formula; symmetry; theory; remark; result
LaMn3Ge2; P63/mmc; DFT-r2SCAN; -; "number of electrons in occupied 4s states per Ge atom 1.5; occupied Ge 4s band centre relative to E_F -8.92 eV; number of electrons in occupied 4p states per Ge atom 3.4; occupied Ge 4p band centre relative to E_F -2.86 eV"
InSe2H; Cc, No. 9; r²SCAN+SOC; -; r²SCAN energy gap with spin-orbit interaction 1.06 eV
PtHf3S6Se2; C2/m, No. 12; r²SCAN+rVV10; -; theoretical energy band gap 0.85 eV
AlLaCaO4; I4mm, No. 107; DFT-r2SCAN; without LO-TO splitting; ω_max(Γ) 721 cm⁻¹